Simulation summary

Calculations on V10Mo in C2/m with r²SCAN+D3(BJ)-ATM yield a unit cell volume (22 atoms) of 292.9 Å³.

With PBEsol, we obtain for Cs2HgSe2 in C2/m a unit cell volume of 420.9 Å³ and a number of formula units Z of 2.

With PBEsol, we obtain for TlAgSe₂ in P-31m, trigonal a unit cell volume of 654.5 Å³ and a number of atoms in the cell of 24.

With r2SCAN, we obtain for TlZr3N5 in Cmcm a unit cell volume of 471.2 Å³ and a number of formula units Z of 4.

With SevenNet-0 (machine-learned potential), we obtain for Sr₂ZrTiO₆ in I4/m, tetragonal a unit cell volume (20 atoms) of 266.0 Å³.

Calculations on LiAg2Al in P4/mmm with r2SCAN yield a unit cell volume of 62.41 Å³ and a number of formula units Z of 1.

With r2SCAN, we obtain for MgAgPdAu in Pmmm, orthorhombic a unit cell volume of 65.49 Å³ and a number of formula units Z of 1.

Calculations on Sc7In24GaS48 in R3 with r²SCANh yield a unit cell volume (hexagonal axes) of 5230 Å³, a number of atoms in the cell of 240 and a volume per atom of 21.79 Å³.

With PBEsol, we obtain for Rh₂Co₂NiPtAl₆ in Imm2, orthorhombic a unit cell volume (24 atoms) of 303.5 Å³.

With PBE, we obtain for Y₃Ag₂ in P4/mbm, tetragonal a unit cell volume of 261.9 Å³, a number of formula units Z of 2 and a volume per atom of 26.19 Å³.

With PBE, we obtain for MgCd₂Se₃ in P3m1, trigonal a unit cell volume of 173.1 Å³, a number of formula units Z of 1 and a volume per atom of 28.85 Å³.

Calculations on GdIr3Pt2 in P6/mmm with MACE-MPA-0 (machine-learned potential) yield a unit cell volume of 107.5 Å³ and a number of formula units Z of 1.

With MACE-MPA-0+D3(BJ) (machine-learned potential), we obtain for CsPdO₆Cl in P312, trigonal a unit cell volume (Z = 1) of 144.4 Å³ and a volume per atom of 16.04 Å³.

Calculations on Sc₄Te₅Se in C2, monoclinic with OFR2 yield a unit cell volume (20 atoms) of 571.7 Å³ and a volume per atom of 28.59 Å³.

With r2SCAN, we obtain for Al4GaNP4 in Imm2 a unit cell volume (Z = 2) of 364.4 Å³.

With r2SCAN, we obtain for Mn₂Co₈Al₅In in P2/m, monoclinic a unit cell volume (16 atoms) of 190.6 Å³.

With r2SCAN, we obtain for Ni₃GaTe₂ in P6₃/mmc, hexagonal a unit cell volume of 224.5 Å³, a number of atoms in the cell of 12 and a volume per atom of 18.71 Å³.

Calculations on NiPtCu₆ in Fm-3m, cubic with r2SCAN yield a unit cell volume of 380.8 Å³, a number of formula units Z of 4 and a volume per atom of 11.90 Å³.

With PBE, we obtain for CrIr in P4/mmm, tetragonal a unit cell volume of 27.90 Å³ and a number of atoms in the cell of 2.

With r2SCAN, we obtain for Fe₅Pt₃ in I4/mmm, tetragonal a unit cell volume (Z = 2) of 216.6 Å³.

With r²SCAN+U, we obtain for Bi₂FeTiO₆ in Pm, monoclinic a unit cell volume (Z = 1) of 140.5 Å³.

With r2SCAN, we obtain for Mg13TlPb5 in P4/mmm a unit cell volume of 490.2 Å³ and a number of atoms in the cell of 19.

With r2SCAN, we obtain for YPt₂Pd in P4/mmm, tetragonal a unit cell volume (Z = 1) of 68.75 Å³ and a volume per atom of 17.19 Å³.

Calculations on Ge₃PbC₄ in P3m1, trigonal with PBE+D3(BJ) yield a unit cell volume of 128.7 Å³ and a number of formula units Z of 1.